r2SCAN predicts that the (112) surface of Ge5Si11 (Cm) (ending in Ge2Si6 over Ge3Si5, from the bulk band edges) has an E_vac − E_VBM of 5.06 eV.
HSE06 predicts that the Cd_Te defect in CdTe has a (2+/+) level relative to the valence band maximum of 1.08 eV, a (2+/+) level's depth below the conduction band minimum of 0.49 eV, a (+/0) level relative to the valence band maximum of 1.12 eV and a (+/0) level's depth below the conduction band minimum of 0.45 eV.
r2SCAN+rVV10 and r2SCAN gives molybdenite (MoS2) (P6_3/mmc, No. 194) an electron polaron coupling constant α of 0.009, a polaron binding energy E_pol (electron) of 0.43 meV, an electron polaron effective mass of 0.64 m_e, a hole Fröhlich coupling constant of 0.009, a binding energy of the hole polaron of 0.47 meV and a m* (hole polaron) of 0.75 m_e.
r2SCAN gives β-GaHO2 (at 300 K) a κ_lat of 12 W m⁻¹ K⁻¹, a κL (isotopically pure) of 13 W m⁻¹ K⁻¹, a lattice contribution to the thermal conductivity with 100 nm grains of 8.4 W m⁻¹ K⁻¹, a thermal diffusivity of the lattice of 4.1 mm²/s, a constant-volume heat capacity of 3.06 MJ/(m³ K) and a mode-heat-capacity-weighted average anharmonic linewidth as a percentage of frequency of 1.7.
r2SCAN predicts that Al6MnZn2 (P-62c, No. 190) (remark: doubtful) has a mean atomic volume of 15.0 Å3/atom.
r2SCAN gives CN2Ni (P6_3/mmc, No. 194) a Ni root mean square displacement (1D RMSD) at 298 K of 0.072 angstrom, a C root mean square displacement (1D RMSD) at 298 K of 0.076 angstrom and a N root mean square displacement (1D RMSD) at 298 K of 0.084 angstrom.
r2SCAN gives ZrTi2PtN (P4/mmm) a real part of the dielectric function at 633 nm of 0.39 and an imaginary part of the relative permittivity at 633 nm of 17.
r2SCAN predicts that La6CoIrPt2 (R3) has an E_form of -0.66 eV atom⁻¹.
r2SCAN+rVV10 gives C26H32B2N2P2 (P-1, No. 2) a per-atom electron population of the occupied C(2p) states of 2.9, a centre of gravity of the occupied C 2p states with respect to the top of the valence band of -4.21 eV, a per-atom electron population of the occupied H(1s) states of 0.7, a centre of gravity of the occupied H 1s states with respect to the top of the valence band of -4.50 eV, a per-atom electron population of the occupied B(2p) states of 2.8 and a centre of gravity of the occupied B 2p states with respect to the top of the valence band of -1.34 eV.
r2SCAN predicts that FeO4Sb (I4_1/a, No. 88) (at 6 GPa) has a unit cell dimension a of 4.848 angstrom, a lattice parameter c of 10.50 angstrom, a density of 6.499 g cm⁻³, a mean nearest-neighbour (NN) spacing of 1.921 angstrom and a mean Sb-site bond distance (CN = 8) of 2.162 angstrom. Experiment gives FeO4Sb (rutile, P42/mnm) at ambient pressure a density of 6 g/cm³ (powder).
r2SCAN+rVV10 with HSE06 band edges predicts that a tetragonal MoO2(001)/Li2S(111) stack (remark: this method failed a lab check: a barrier's change between two metals on one substrate) has an electron injection barrier of 1.82 eV and a hole injection barrier of 2.50 eV.
HSE06 predicts that CaLa4N4(100) surface (I4/m, No. 87) (8.2 Å film) (remark: doubtful: it includes the strain energy of another functional's geometry) has an E_surf of 0.62 J/m^2.
r2SCAN+rVV10 gives a-Sb24Te28Se28S20 (at.%) (remark: a learned potential made the glass; this method failed its lab check; its conductivities tend to be low) a thermal conductivity at 600 K from Allen-Feldman theory of 0.149 W m⁻¹ K⁻¹.
r2SCAN gives Cu2NiS8Sn3 (R-3m, No. 166) an E_above_hull of 0.0 meV atom⁻¹, a cohesive energy of 3.78 eV atom⁻¹, a density of 4.83 g cm⁻³ and a formation energy with SOC of -0.499 eV atom⁻¹. In the lab, Cu2NiS8Sn3 (cubic, Fd-3m) shows a density of 4.85 g/cm³ (X-ray density).
HSE06 + spin-orbit coupling predicts that an InP/Zn0.625Cd0.375Se heterostructure, coherently strained to (110)-oriented InP (remark: this method failed a lab check: barrier for electrons) has an electron barrier from InP into Zn0.625Cd0.375Se of -0.0279 eV.
PBEsol+DMFT predicts that Mn2Rh3Sb (P-3m1) (+3% biaxial strain in the (0001) plane) has a theoretical band gap of 0.00 eV.
r2SCAN gives H4KPo4Rb3 (Imm2, No. 44) (remark: without LO-TO splitting) a highest optical phonon frequency at Γ of 4248 cm⁻¹.
r2SCAN+rVV10 predicts that Ag(XeF2)2(PF6) (I4/mcm) has a ratio of bulk modulus to shear modulus of 2.74, a speed of longitudinal sound waves of 3.45 km s⁻¹, a shear sound velocity of 1.71 km s⁻¹, a mean sound velocity vm of 1.92 km s⁻¹, a θD of 230 K and a theoretical minimum κL of 0.62 W m⁻¹ K⁻¹.
PBEsol gives PbSb2O6-type O6Sb2Sr a static dielectric constant of 9.2.
r2SCAN with HSE06 band edges gives the Er_Zr defect in O8SiZr3 (I-42m, No. 121) (site 2a at 0 0 0) an unpaired electron count excluding 4f shells at charge +1 of 0.00, an unpaired electron count excluding 4f shells at charge 0 of 1 and an unpaired electron count excluding 4f shells at charge -1 of 0.00.
r2SCAN gives AlNiZr (P-62m, No. 189) a theoretical band gap of 0.00 eV.
HSE06 + spin-orbit coupling gives electrons in Ag2In2SiSe6 (Cc) a thermoelectric power at 300 K and a carrier density of 1e+18 cm⁻³ of -272 μV/K, a thermoelectric power at 300 K and a carrier density of 1e+19 cm⁻³ of -106 μV/K and a thermoelectric power at 300 K and a carrier density of 1e+20 cm⁻³ of -30 μV/K.
r2SCAN+rVV10 gives Sr3Bi2Te2S4 (R-3m) (at 600 K) a median mean free path (MFP) of heat-conducting phonons of 12 nm, a κ-weighted median phonon speed of 1.6 km s⁻¹ and a median τph (heat carriers) of 8.5 ps.
LDA predicts that Al4NP3 (Pm-3m, No. 221) has a mean atomic volume of 14.0 Å3/atom.